Computed values

r2SCAN run on Zr4CS5 [#12] finished: free-carrier plasma energy without interband screening = 3.15 eV, smallest principal value of unscreened ħω_p = 2.07 eV, energy of the lowest plasmon mode = 1.20 eV, width of the transparent window on the high-energy side of the plasmon = 0.31 eV, solar absorptivity of the opaque material = 62 %, visible light transmittance of a 10 nm film = 36 %
r2SCAN run on Au4Pd3Ti2 [#12] finished: free-carrier plasma energy without interband screening = 2.98 eV, smallest principal value of unscreened ħω_p = 2.55 eV, solar absorptivity of the opaque material = 42 %, visible light transmittance of a 10 nm film = 14 %, width of the energy range where the principal components of Re ε differ in sign = 0.00 eV, average interband contribution to Im(ε) in the 800–2500 nm range = 33
r2SCAN run on VTi2C3 [#71] finished: free-carrier plasma energy without interband screening = 4.71 eV, smallest principal value of unscreened ħω_p = 4.08 eV, energy of the lowest plasmon mode = 12.34 eV, solar absorptivity of the opaque material = 49 %, visible light transmittance of a 10 nm film = 21 %, width of the energy range where the principal components of Re ε differ in sign = 0.00 eV
r2SCAN run on AlPt3Ca2 [#166] finished: free-carrier plasma energy without interband screening = 4.01 eV, smallest principal value of unscreened ħω_p = 3.95 eV, energy of the lowest plasmon mode = 11.76 eV, −ε1/ε2 at 633 nm = 0.48, solar absorptivity of the opaque material = 37 %, visible light transmittance of a 10 nm film = 28 %
r2SCAN run on Pd2AuSi4 [R-3m] finished: free-carrier plasma energy without interband screening = 6.04 eV, smallest principal value of unscreened ħω_p = 5.36 eV, energy of the lowest plasmon mode = 17.77 eV, −ε1/ε2 at 633 nm = 0.34, solar absorptivity of the opaque material = 36 %, visible light transmittance of a 10 nm film = 28 %
r2SCAN run on SrCu2GeP [I4mm] finished: free-carrier plasma energy without interband screening = 4.51 eV, smallest principal value of unscreened ħω_p = 3.90 eV, energy of the lowest plasmon mode = 1.33 eV, width of the transparent window on the high-energy side of the plasmon = 0.00 eV, solar absorptivity of the opaque material = 52 %, visible light transmittance of a 10 nm film = 36 %
r2SCAN run on Au5Ca6 [#71] finished: free-carrier plasma energy without interband screening = 3.90 eV, smallest principal value of unscreened ħω_p = 3.25 eV, energy of the lowest plasmon mode = 10.64 eV, −ε1/ε2 at 633 nm = 2.8, solar absorptivity of the opaque material = 29 %, visible light transmittance of a 10 nm film = 68 %
r2SCAN run on B2 ErZn [Pm-3m] finished: free-carrier plasma energy without interband screening = 4.65 eV, energy of the lowest plasmon mode = 13.22 eV, solar absorptivity of the opaque material = 47 %, visible light transmittance of a 10 nm film = 25 %, average interband contribution to Im(ε) in the 800–2500 nm range = 14
r2SCAN run on Hf3Co2In3 [P-62m] finished: free-carrier plasma energy without interband screening = 3.20 eV, smallest principal value of unscreened ħω_p = 2.64 eV, energy of the lowest plasmon mode = 14.65 eV, solar absorptivity of the opaque material = 45 %, visible light transmittance of a 10 nm film = 17 %, width of the energy range where the principal components of Re ε differ in sign = 0.00 eV
r2SCAN run on RhCrTi2 [#123] finished: free-carrier plasma energy without interband screening = 4.21 eV, smallest principal value of unscreened ħω_p = 4.10 eV, energy of the lowest plasmon mode = 10.05 eV, solar absorptivity of the opaque material = 40 %, visible light transmittance of a 10 nm film = 19 %, width of the energy range where the principal components of Re ε differ in sign = 0.00 eV
r2SCAN run on Cu2CaGe2 [#129] finished: free-carrier plasma energy without interband screening = 6.07 eV, smallest principal value of unscreened ħω_p = 5.51 eV, energy of the lowest plasmon mode = 14.72 eV, −ε1/ε2 at 633 nm = 1.3, solar absorptivity of the opaque material = 33 %, visible light transmittance of a 10 nm film = 50 %
r²SCAN+rVV10 run on RhGeS3 [P21/m] finished: free-carrier plasma energy without interband screening = 1.94 eV, smallest principal value of unscreened ħω_p = 1.50 eV, energy of the lowest plasmon mode = 21.00 eV, interband threshold energy Eib = 0.54 eV, solar absorptivity of the opaque material = 57 %, visible light transmittance of a 10 nm film = 31 %
r²SCAN+rVV10 run on AuY4AsTe2 [#10] finished: free-carrier plasma energy without interband screening = 2.61 eV, smallest principal value of unscreened ħω_p = 2.51 eV, energy of the lowest plasmon mode = 14.99 eV, solar absorptivity of the opaque material = 60 %, visible light transmittance of a 10 nm film = 57 %, width of the energy range where the principal components of Re ε differ in sign = 0.00 eV
r2SCAN run on Ga4Ir2NiSr [#166] finished: free-carrier plasma energy without interband screening = 4.57 eV, smallest principal value of unscreened ħω_p = 1.83 eV, energy of the lowest plasmon mode = 15.09 eV, −ε1/ε2 at 633 nm = 0.38, solar absorptivity of the opaque material = 42 %, visible light transmittance of a 10 nm film = 33 %